Computed values

Task: estimate the PBEsol+DMFT result for Fe2PdAl2B2 (iron palladium aluminum boride) in Cmmm, no. 65.
Answer: largest local d moment surviving at long times in the paramagnet 0.690 Bohr magnetons, largest instantaneous d-shell magnetic moment 1.772 Bohr magnetons and quasiparticle mass enhancement 1/Z 2.119

Task: estimate the PBEsol+DMFT result for Pt5Pd intermetallic in P4/mmm, no. 123.
Answer: largest local d moment surviving at long times in the paramagnet 0.078 Bohr magnetons, largest instantaneous d-shell magnetic moment 0.752 Bohr magnetons and quasiparticle mass enhancement 1/Z 1.016

Task: estimate the PBEsol+DMFT result for Nb2Co intermetallic in I4/mcm, no. 140.
Answer: largest local d moment surviving at long times in the paramagnet 0.102 Bohr magnetons, largest instantaneous d-shell magnetic moment 1.746 Bohr magnetons and quasiparticle mass enhancement 1/Z 1.171

Q: What does PBEsol+DMFT give for Ti4C3 (titanium carbide) in I4/mmm, no. 139?
A: The largest local d moment surviving at long times in the paramagnet is 0.078 Bohr magnetons, the largest instantaneous d-shell magnetic moment is 1.543 Bohr magnetons and the quasiparticle mass enhancement 1/Z is 1.115.

Q: What does PBEsol+DMFT give for WMoPt2 in P4/mmm?
A: The largest local d moment surviving at long times in the paramagnet is 0.142 Bohr magnetons and the largest instantaneous d-shell magnetic moment is 1.743 Bohr magnetons.

Q: What does PBEsol+DMFT give for eriochalcite (H4CuO2Cl2) (under 7.5 GPa pressure)?
A: The largest local d moment surviving at long times in the paramagnet is 0.903 Bohr magnetons and the largest instantaneous d-shell magnetic moment is 0.956 Bohr magnetons.

Q: What does PBEsol+DMFT give for Hf2ZrTa3Ti6 intermetallic in Cmmm, no. 65 (cell parameters taken from Hf2ZrTa3Mn6)?
A: The largest local d moment surviving at long times in the paramagnet is 0.186 Bohr magnetons, the largest instantaneous d-shell magnetic moment is 1.641 Bohr magnetons and the quasiparticle mass enhancement 1/Z is 1.114.

Q: What does PBEsol+DMFT give for MnO2 (manganese oxide) in Fd-3m, no. 227 (remark: not the ground state)?
A: The largest local d moment surviving at long times in the paramagnet is 2.932 Bohr magnetons and the largest instantaneous d-shell magnetic moment is 3.138 Bohr magnetons.